First-principles data

r2SCAN meta-GGA predicts that Ba₂Be₂O(BO₃)₂ (P-6c2) has an energy above the convex hull of 0.0 meV per atom, a cohesive energy (E_coh) of 6.37 eV atom⁻¹ and a density ρ of 4.39 g/cm3.
r2SCAN+U predicts that Cu3(OH)2F4 (P21/c) has an energy above the convex hull of 0.0 meV per atom and a density ρ of 4.53 g/cm3.
r2SCAN+U predicts that CuSbO₃F (P-1) has an energy above the convex hull of 125 meV per atom, a density ρ of 5.79 g/cm3 and an E_form (SOC) of -1.436 eV atom⁻¹.
r2SCAN+rVV10 predicts that C₃H₇N₃O₃S (P2₁/c) has an energy above the convex hull of 194 meV per atom, a cohesive energy (E_coh) of 4.30 eV atom⁻¹ and a density ρ of 1.71 g/cm3.
r2SCAN+rVV10 predicts that K₂AgYBr₆ (P2₁/c) has an energy above the convex hull of 17 meV per atom, a cohesive energy (E_coh) of 3.58 eV atom⁻¹ and a density ρ of 4.02 g/cm3.
r2SCAN+rVV10 predicts that Na2MnHf2Se6 (C2/m) has an energy above the convex hull of 7 meV per atom, a cohesive energy (E_coh) of 4.63 eV atom⁻¹, a density ρ of 5.84 g/cm3 and an E_form (SOC) of -1.416 eV atom⁻¹.
r2SCAN meta-GGA gives monoclinic double perovskite Sr₂HoNbO₆ (remark: 4f levels left out) an energy above the convex hull of 0.0 meV per atom and a density ρ of 6.28 g/cm3.
r2SCAN+rVV10 gives C₁₃H₁₂N₄O₄ (P2₁) an energy above the convex hull of 408 meV per atom, a cohesive energy (E_coh) of 4.89 eV atom⁻¹ and a density ρ of 1.57 g/cm3.
r2SCAN+rVV10 predicts that Sr₂AuSb (Fm-3m) has an energy above the convex hull of 16 meV per atom, a cohesive energy (E_coh) of 3.68 eV atom⁻¹, a density ρ of 6.82 g/cm3 and an E_form (SOC) of -1.035 eV atom⁻¹.
r2SCAN+rVV10 gives C₁₀H₁₂S₄ (P-1) an energy above the convex hull of 165 meV per atom, a cohesive energy (E_coh) of 4.50 eV atom⁻¹ and a density ρ of 1.60 g/cm3.
r2SCAN+U predicts that NaV₂O₄ (Pmc2₁) has an energy above the convex hull of 0.0 meV per atom and a density ρ of 4.42 g/cm3.
r2SCAN meta-GGA gives Ta₂S₃ (P6₃22) an energy above the convex hull of 0.0 meV per atom, a cohesive energy (E_coh) of 6.17 eV atom⁻¹, a density ρ of 8.37 g/cm3 and an E_form (SOC) of -1.207 eV atom⁻¹.
r2SCAN meta-GGA predicts that BaGeO3 (P-1) has an energy above the convex hull of 51 meV per atom, a cohesive energy (E_coh) of 5.34 eV atom⁻¹ and a density ρ of 4.71 g/cm3. Experiment gives BaGeO3 (hexagonal) a density of 4.73 g/cm³.
r2SCAN meta-GGA predicts that Rb3CmV2O8 (P-3m1) has an energy above the convex hull of 0.0 meV per atom, a cohesive energy (E_coh) of 5.45 eV atom⁻¹, a density ρ of 4.83 g/cm3, a net magnetic moment of 0.00 μB per formula unit and an E_form (SOC) of -2.724 eV atom⁻¹.
r2SCAN+rVV10 gives NaLiCaBr4 (Imma) an energy above the convex hull of 12 meV per atom, a cohesive energy (E_coh) of 3.54 eV atom⁻¹ and a density ρ of 3.25 g/cm3.
r2SCAN meta-GGA predicts that Na₂CuRhF₈ (P-1) has an energy above the convex hull of 23 meV per atom, a cohesive energy (E_coh) of 3.76 eV atom⁻¹ and a density ρ of 3.82 g/cm3.
r2SCAN meta-GGA predicts that KLaTi₂O₆ (C2/c) has an energy above the convex hull of 95 meV per atom, a cohesive energy (E_coh) of 6.37 eV atom⁻¹ and a density ρ of 3.70 g/cm3.
r2SCAN+rVV10 predicts that La₂I₅Cl (Pm) has an energy above the convex hull of 33 meV per atom, a cohesive energy (E_coh) of 4.05 eV atom⁻¹, a density ρ of 5.22 g/cm3 and an E_form (SOC) of -1.911 eV atom⁻¹.
r2SCAN meta-GGA gives K₃Dy₂YO₆ (C2/m) (remark: 4f levels left out) an energy above the convex hull of 0.0 meV per atom and a density ρ of 5.43 g/cm3.
r2SCAN meta-GGA gives K3MoH8 (I-42m) an energy above the convex hull of 0.0 meV per atom, a cohesive energy (E_coh) of 2.50 eV atom⁻¹ and a density ρ of 2.24 g/cm3.
r2SCAN+U+rVV10 predicts that RbYNiCl₆ (P312) has an energy above the convex hull of 50 meV per atom and a density ρ of 2.77 g/cm3.
r2SCAN meta-GGA gives Li₂PbNpS₄ (P2/m) an energy above the convex hull of 35 meV per atom, a cohesive energy (E_coh) of 4.19 eV atom⁻¹, a density ρ of 5.54 g/cm3 and an E_form (SOC) of -1.382 eV atom⁻¹.
r2SCAN+U predicts that K₂Mn₃V₂O₈(CO₃) (P6₃/m) has an energy above the convex hull of 0.0 meV per atom and a density ρ of 3.40 g/cm3.
r2SCAN+rVV10 predicts that CsPbHgBr₃ (C2/m) has an energy above the convex hull of 97 meV per atom, a cohesive energy (E_coh) of 2.66 eV atom⁻¹, a density ρ of 6.00 g/cm3 and an E_form (SOC) of -1.088 eV atom⁻¹.